First-principles data

With DFT (r2SCAN), we obtain for In1 Pd6 Ti1 [P4/mmm, #123] a nearest neighbours (Pd–Pd) of 2.73 Å, a nearest neighbours (Ti–Pd) of 2.73 Å and a nearest neighbours (Pd–In) of 2.79 Å.
With PET-OMat-S (machine-learned potential), we obtain for C5 Cr4 Ti1 [R-3m, #166] a lowest optical phonon at the zone centre (negative if imaginary) of 91.20 cm⁻¹.
Calculations on MgNb2S4 [Pnnm] with DFT (r2SCAN) yield an electron density of states mass of 1.9 m_e, an effective density of conduction states at 300 K of 6.7e+19 per cm³, a distance to the next conduction band of 0.00 eV, a hole mass of 0.55 m_e, a hole density of states mass of 0.54 m_e and an effective density of valence states at 300 K of 1e+19 per cm³.
With PBEsol+SOC, we obtain for As1 Co1 Cu1 [P4/nmm, #129] a density of states within about 0.2 eV of the Fermi level of 0.776 states/eV per atom, a largest spin moment on one atom of 0.252 μB and a largest orbital moment on one atom, in size of 0.008 μB.
Calculations on Au1 Cu1 Mg1 Rh1 [F-43m, #216] with DFT (r2SCAN) yield an electrons per atom (filled shells, Rh 4d) of 8.8, a band centre from the Fermi level (filled shells, Rh 4d) of -1.80 eV, an electrons per atom (filled shells, Cu 3d) of 9.8, a band centre from the Fermi level (filled shells, Cu 3d) of -2.32 eV, an electrons per atom (filled shells, Au 5d) of 9.8 and a band centre from the Fermi level (filled shells, Au 5d) of -5.10 eV.
With r2SCAN + spin-orbit coupling, we obtain for AuTaS3 [Pnma] a valence spin splitting of 0.00 meV, a valence spin splitting coefficient α of 0.00 eV Å, a conduction spin splitting of 0.00 meV and a conduction spin splitting coefficient α of 0.00 eV Å.
With r2SCAN+rVV10, we obtain for Ge1 Lu1 Te3 [P-31m, #162] a field gradient Vzz (Lu) of -4.93 ×10²¹ V/m², a field gradient's asymmetry (Lu) of 0.00, a quadrupole coupling size (Lu) of 416 MHz, a highest NQR line (Lu) of 89.1 MHz, a field gradient Vzz (Ge) of -4.87 ×10²¹ V/m² and a field gradient's asymmetry (Ge) of 0.00.
Calculations on Rb4ThO4 [C2/m] (at 300 K) with DFT (r2SCAN) yield a lattice thermal conductivity (a) of 1.7 W/(m K), a lattice thermal conductivity (b) of 4.2 W/(m K) and a lattice thermal conductivity (c) of 1.5 W/(m K).
Calculations on Br2 Mo1 O2 [Pmm2, #25] with r2SCAN+rVV10 yield an energy above hull of 33 meV/atom, a cohesive energy of 4.32 eV/atom and a density of 3.84 g/cm³.
Calculations on N1 Zn1 Zr2 [P63/mmc, #194] with DFT (r2SCAN) yield a mean Bader basin volume (Zr) of 14.6 Å³, a mean Bader basin volume (Zn) of 23.6 Å³ and a mean Bader basin volume (N) of 12.4 Å³.
Calculations on the (11-20) surface plane of S4 Ti3 [P63/m, #176] (top layer a half layer of S, then Ti) with DFT (r2SCAN) yield an outer atoms move out from slab middle (S) of 0.09 Å.
Calculations on Sr2Au17 [R-3m] with r2SCAN+rVV10 yield a formation energy of -0.28 eV/atom.
With hybrid DFT (HSE06), we obtain for a neutral indium-on-arsenic antisite (In_As) (next to 4 In) in As2 Ga1 In7 P6 [Pm, #6] (periodic cell with 32 atoms) a computed gap between filled and empty levels of 0.000 eV.
With DFT (r2SCAN), we obtain for NaMgAl(SO4)3 [R3c] a mean Bader basin volume (Na) of 9.3 Å³, a mean Bader basin volume (Mg) of 4.3 Å³, a mean Bader basin volume (Al) of 3.3 Å³, a mean Bader basin volume (S) of 3.4 Å³ and a mean Bader basin volume (O) of 15.7 Å³.
With HSE06 + spin-orbit coupling, we obtain for conduction-band electrons in Mg3 S1 Se2 [Immm, #71] a Seebeck coefficient at 300 K (doping 1e+18 per cm³) of -437 μV/K, a Seebeck coefficient at 300 K (doping 1e+19 per cm³) of -244 μV/K, a Seebeck coefficient at 300 K (doping 1e+20 per cm³) of -87 μV/K and a Seebeck coefficient at 300 K (doping 1e+21 per cm³) of -21 μV/K.
With r2SCAN shifted to the HSE06 gap, we obtain for TmPS [Pnma] a refractive index at 589 nm (along a) of 4.01, a refractive index at 589 nm (along b) of 4.16 and a refractive index at 589 nm (along c) of 3.21.
Calculations on La1 Na1 O8 Ru2 [P1, #1] with DFT (r2SCAN) yield a formation energy of -1.69 eV/atom.
With r2SCAN + spin-orbit coupling, we obtain for C1 Co6 Ti2 [Fm-3m, #225] an orbital moments (spins along a, Ti) of -0.006 μB and an orbital moments (spins along a, Co) of 0.012 μB.
With DFT-PBEsol, we obtain for Al1 Mo6 Pt1 [P-4m2, #115] (2/2 SL) a volume of 15.1 Å³/atom.
With DFT (r2SCAN), we obtain for Bi3 O5 [P-1, #2] a mean electron effective mass of 1.30 m_e.
Calculations on H1 In1 S2 [Pmn21, #31] with DFT (r2SCAN) yield a hole mass (along c) of 0.82 m_e, a hole mass (along b) of 1.7 m_e and a hole mass (along a) of 3.6 m_e.
Calculations on a tellurium interstitial (Te_i) in antifluorite K2Te (in the growth environment that most promotes this defect) with r2SCAN+rVV10 with HSE06 band edges (remark: further charges may be stable) yield a formation energy with Fermi level at valence band top (charge +3) of 1.01 eV, a formation energy with Fermi level at valence band top (charge +2) of 0.38 eV, a formation energy with Fermi level at valence band top (charge +1) of 0.90 eV, a formation energy with Fermi level at valence band top (charge 0) of 1.28 eV, a formation energy with Fermi level at valence band top (charge -1) of 3.15 eV and a formation energy with Fermi level at valence band top (charge -2) of 5.39 eV.
With DFT (r2SCAN), we obtain for DyCu2In [Fm-3m] a unscreened plasma energy of free electrons of 5.02 eV, a lowest plasmon of 13.42 eV, a sunlight absorbed by an opaque piece of 45 %, a daylight through a 10 nm film of 26 % and a mean interband ε2 from 800 to 2500 nm of 22.
Calculations on Bi1 Ga1 [Cmcm, #63] with r2SCAN+rVV10 yield a width of hyperbolic range of 0.00 eV and a mean interband ε2 from 800 to 2500 nm of 45.
Calculations on CdZnO2 [P-4m2] with r2SCAN shifted to the HSE06 gap yield a computed onset above band gap of 0.00 eV, an onset of direct absorption at 10 per μm of 1.98 eV, a direct absorption at 589 nm of 11 per μm and an efficiency of an ideal solar cell 0.5 μm thick by direct absorption of 32.3 %.
With DFT (r2SCAN), we obtain for Mg2 Ni2 Pt1 Zn5 [P4/mbm, #127] a states at the Fermi level per eV per atom of its element (Ni 3d) of 0.41, a states at the Fermi level per eV per atom of its element (Pt 5d) of 0.17 and a states at the Fermi level per eV per atom of its element (Zn 3d) of 0.007.
Calculations on Ba2 Sb1 [I4/mmm, #139] with PBEsol + spin-orbit coupling yield a plasma energy (a) of 2.6 eV and a plasma energy (c) of 0.63 eV.
Calculations on AgMg2InS4 [Cm] with hybrid DFT (HSE06) yield a formation energy of -1.04 eV/atom.
With hybrid DFT (HSE06), we obtain for Br6 Ir1 Tl1 [C2/m, #12] a computed band gap of 1.52 eV.
Calculations on Ag2 Cl8 Na1 Th1 [P2/m, #10] with r2SCAN+rVV10 shifted to the HSE06 gap yield a computed onset above band gap of 0.06 eV, an onset of direct absorption at 10 per μm of 0.38 eV, a direct absorption at 589 nm of 9.4 per μm and an efficiency of an ideal solar cell 0.5 μm thick by direct absorption of 2.9 %.
Calculations on α-Na2MoO4 with optB86b-vdW yield a lattice constant a of 9.109 Å. As measured, it has a = 9.12 Å (spinel).
With DFT (r2SCAN), we obtain for non-crystalline Se70Ge21P9 (remark: a learned potential made the glass) a static dielectric constant of 7.797.